Computed values

Rb₃AuO (rubidium auride oxide) (P6₃/mmc, No. 194)
functional: r2SCAN+rVV10
unit cell volume (10 atoms): 315.3 Å³

Y2AgCu (P4/mmm)
functional: PET-MAD-S 1.6 (machine-learned potential)
unit cell volume: 89.72 Å³
number of atoms in the cell: 4
volume per atom: 22.43 Å³

Sn₆NiPd (P-1, No. 2)
functional: PET-OMat-S (machine-learned potential)
cell volume V (Z = 1): 196.1 Å³

Li4Ag5CuCd4In10S24 (P1)
functional: r2SCAN+rVV10
unit-cell volume (Z = 1): 1129 Å³
volume per atom: 23.52 Å³

Sc₂Sr₂O₅ (Ima2, No. 46)
functional: HSE06
unit cell volume: 534.6 Å³
number of atoms in the cell: 36

AlP (aluminum phosphide) (P6₃/mmc, No. 194)
functional: LDA
unit-cell volume (4 atoms): 95.27 Å³

TaSi₄C₃Ge₂ (Cm, No. 8)
functional: PET-OMAD-S (machine-learned potential)
unit cell volume (Z = 2): 279.8 Å³

MoZr₂S₆ (C2/m, No. 12)
functional: r2SCAN+rVV10
unit cell volume: 388.1 Å³
number of formula units Z: 2

CdPbBiSb (I212121)
functional: PBEsol
volume of the conventional unit cell (Z = 4): 595.5 Å³

ordered Ga₀.₅Al₀.₅P (C2/m, No. 12)
functional: PBEsol
unit cell volume: 329.0 Å³
number of atoms in the cell: 16
volume per atom: 20.56 Å³

CuIr₂Nb (P4/mmm, No. 123)
functional: HSE06
cell volume: 56.98 Å³
number of formula units Z: 1

TiTaNi2Al4 (Pmm2)
functional: HSE06
conventional cell volume: 114.3 Å³
number of atoms in the cell: 8